Computed values

1. BaPd2Sb2 (P4/nmm): r²SCAN distance to the convex hull 0.0 meV atom⁻¹, E_coh per atom 3.93 eV atom⁻¹, total DOS at the Fermi energy 0.51 per eV per atom, Sommerfeld constant without mass enhancement 6.00 mJ/(mol K²), calculated density 8.03 g/cm3, ΔH_f (incl. SOC) -0.862 eV atom⁻¹
2. κ-Zr9Mo4B: r²SCAN distance to the convex hull 35 meV atom⁻¹, E_coh per atom 5.84 eV atom⁻¹, total DOS at the Fermi energy 0.71 per eV per atom, Sommerfeld constant without mass enhancement 23.4 mJ/(mol K²), calculated density 7.30 g/cm3